DFT results

Crystal  Space group  Functional  Remark  Result
Pt2Si  I4/mmm, no. 139  DFT (LDA)  -  volume of the conventional unit cell 90.60 Å³; number of formula units Z 2; volume per atom 15.10 Å³
Sr4CaPtPb2  Fmmm, no. 69  DFT-r2SCAN  -  volume of the unit cell 2228 Å³; number of formula units Z 8
YSc15SnSi15O56  C2, no. 5  DFT-r2SCAN  -  volume of the unit cell (176 atoms) 1649 Å³
VCo  Pm-3m, no. 221  optB86b-vdW  -  conventional cell volume 23.66 Å³; number of atoms in the cell 2
SiGe5P8  Pm, no. 6  DFT-PBEsol  -  volume of the conventional unit cell 312.9 Å³; number of formula units Z 1
monoclinic BiVO4  C2/c  DFT-PBE  -  cell volume 304.1 Å³; number of formula units Z 4; volume per atom 12.67 Å³
GaAlNSb  Pmc21  DFT-PBEsol  -  cell volume 145.6 Å³; number of atoms in the cell 8
Ca2TeI2  Immm, no. 71  HSE06+D3  -  volume of the unit cell (Z = 2) 363.8 Å³
TcCoAl4  P4/mmm, no. 123  DFT-r2SCAN  -  volume of the unit cell 81.36 Å³; number of formula units Z 1; volume per atom 13.56 Å³
TiSe2  P21/c  r2SCANh  -  cell volume V (Z = 4) 250.4 Å³
K2PdO2  Immm, no. 71  DFT-PBEsol  -  conventional cell volume 158.3 Å³; number of atoms in the cell 10
Mn3TeO6  R-3, no. 148  r2SCAN+U  -  conventional cell volume (hexagonal axes) 732.6 Å³; number of atoms in the cell 60; volume per atom 12.21 Å³
Mo4WRu  P4/mmm, no. 123  DFT-PBEsol  -  cell volume V 90.81 Å³; number of atoms in the cell 6
Cs2HgPdCl6  Fm-3m  r2SCAN+rVV10  -  volume of the conventional unit cell 1084 Å³; number of atoms in the cell 40
Ba3TaNb4O15  P4/mbm, no. 127  DFT-r2SCAN  -  cell volume V 637.6 Å³; number of formula units Z 2
Ag2O3  Fdd2  DFT-HSE06  -  unit cell volume (Z = 8) 507.2 Å³; volume per atom 12.68 Å³
NbMoCN  P3m1  DFT-PBE  -  unit-cell volume (4 atoms) 42.71 Å³
In8Se5S3  P3m1, no. 156  MACE-MPA-0+D3(BJ) (machine-learned potential)  -  unit cell volume 464.7 Å³; number of formula units Z 1; volume per atom 29.04 Å³
LaCuP  P63/mmc, no. 194  TM  -  cell volume (Z = 2) 116.6 Å³; volume per atom 19.44 Å³
MgZrN2  P63/mmc, no. 194  DFT-r2SCAN  -  unit-cell volume (Z = 2) 90.96 Å³
KAcSn2O6  I-42m, no. 121  r2SCAN+rVV10  -  unit cell volume (20 atoms) 268.8 Å³
CoIn  P4/nmm, no. 129  DFT-PBEsol  -  unit cell volume (12 atoms) 216.5 Å³
PbHf2SiO8  P3m1, no. 156  DFT-PBEsol  -  cell volume V (Z = 1) 323.4 Å³
2H-SnS2  P-3m1, no. 164  SevenNet-0+D3(BJ) (machine-learned potential)  -  cell volume (Z = 1) 68.00 Å³
TaNb  Cmmm  PET-OMat-S (machine-learned potential)  -  unit cell volume 73.18 Å³; number of formula units Z 2; volume per atom 18.29 Å³
CoAuO2  R-3m  DFT-PBEsol  -  volume of the unit cell (hexagonal axes, Z = 3) 129.4 Å³
SnSi2  P6/mmm, no. 191  GFN1-xTB (tight binding)  doubtful: it relaxed to a cell whose proportions differ from the given one's by over 8%  volume of the conventional unit cell (3 atoms) 51.22 Å³; volume per atom 17.07 Å³
La2MgSb4  P4/nmm  DFT-r2SCAN  -  unit cell volume 415.0 Å³; number of atoms in the cell 14
MgAu5Ag2  I4/mmm  vdW-DF3-opt2  -  unit cell volume 276.4 Å³; number of formula units Z 2
Heusler Co2FeSi  -  DFT (LDA)  -  unit cell volume (16 atoms) 166.1 Å³
Ba8SiGeBr8  P-1, no. 2  PET-OMAD-S (machine-learned potential)  -  volume of the unit cell 764.4 Å³; number of formula units Z 1
WMoP2Br2  P3m1, no. 156  r2SCAN+D3(BJ)  -  volume of the conventional unit cell (6 atoms) 114.4 Å³; volume per atom 19.07 Å³